DFT results

Formula, Functional, Result
P4/mmm MnGa(101) on P42/mnm MnO2(100), r2SCAN+rVV10, minimum distance across the interface d_min 1.97 Å; interface dipole potential -2.31 eV
P4/mmm Ba2Nb5O9(001) on P63/mmc Al5C3N(0001), r2SCAN+rVV10, minimum distance across the interface d_min 2.00 Å; interface dipole potential -0.66 eV
FeB (001) grown on AgInS₂ (103), r2SCAN+rVV10, minimum distance across the interface d_min 1.91 Å
LaS (100) grown on Ho₂O₃ (110), r2SCAN+rVV10, minimum distance across the interface d_min 2.42 Å; interface dipole potential 0.878 eV